First-principles data

According to G0W0 from r2SCAN, F3 Nb1 O3 Ta1 (space group R3m, rhombohedral) (start: r²SCAN) has a quasiparticle weight Z at the Fermi level by G0W0 from r2SCAN of 0.55, a narrowing of the bands at the Fermi level by G0W0 from r2SCAN of 9 % and an occupied bandwidth by G0W0 from r2SCAN of 0.43 eV.